Computed values

compound	space group	case	method	remark	result
LiMg₂Tl	Fm3̄m	free carriers (electrons)	r²SCAN + SOC	The undoped crystal's own electrons and holes change the coefficient by 10 μV/K or more up to 10²¹ per cm³ at 300 K, up to 10²¹ at 600 K and up to 10²¹ at 900 K, and the second set's often at heavier doping and lower temperature too. Those values hang on the overlap, and on giving electrons and holes the same relaxation time. r2SCAN can close a real gap. HSE06 gives these bands no gap	thermoelectric power at 600 K and a carrier density of 1e+18 cm⁻³ -9 uV/K; thermoelectric power at 600 K and a carrier density of 1e+19 cm⁻³ -9 uV/K; thermoelectric power at 600 K and a carrier density of 1e+20 cm⁻³ -10 uV/K; thermoelectric power at 600 K and a carrier density of 1e+21 cm⁻³ -15 uV/K
C(110) [Fd3̄m]/NbFeSb(110) [F4̄3m] stack	-	-	r²SCAN+rVV10	-	minimum interfacial distance 2.10 Å
YbZr₂H₇	I4mm	-	r²SCAN	-	free-carrier plasma energy without interband screening 2.67 eV; minimum unscreened ħω_p over polarizations 0.54 eV; energy of the lowest-lying plasmon 18.18 eV; αs (opaque sample) 52 %; T_vis of a 10 nm film 41 %; width of the hyperbolic region 0.00 eV
RbPt(SO₄)₂	P1̄	T/K = 600	r²SCAN	-	median velocity of phonons carrying heat along the worst-conducting direction 1.0 km s⁻¹; median lifetime of heat-carrying phonons along the direction of lowest thermal conductivity 2.4 ps